Simulation summary

Crystal, Space group, Method, Result
θ-Al2O3, C2/m, r²SCAN+D3(BJ)-ATM, cell volume V 186.1 Å³; number of formula units Z 4
ordered Ga0.2Al0.8As0.2Sb0.8, "Imm2, no. 44", PET-OMAD-S (machine-learned potential), cell volume V 554.6 Å³; number of atoms in the cell 20
GeTeS4, P1, r²SCAN+rVV10, cell volume V 341.9 Å³; number of atoms in the cell 12; volume per atom 28.49 Å³
Ge2Te5, "C2/m, no. 12", SCAN, cell volume V 450.5 Å³; number of formula units Z 2